First-principles data

Task: estimate the MACE-MPA-0 (machine-learned potential) result for PbNbO$_{3}$ in No. 221.
Answer: volume of the conventional unit cell 69.76 Å³ and number of atoms in the cell 5

Q: What does PBEsol give for MgCdZn3Te5 in R3m?
A: The volume of the conventional unit cell (hexagonal axes) is 906.6 Å³ and the number of formula units Z is 3.

Task: estimate the LDA result for B2 TiRu.
Answer: volume of the conventional unit cell 27.73 Å³ and number of formula units Z 1

Q: What does WC give for Mg$_{2}$HgMnTe$_{4}$ in No. 156 (remark: not the ground state)?
A: The volume of the conventional unit cell is 263.3 Å³, the number of formula units Z is 1 and the volume per atom is 32.92 Å³.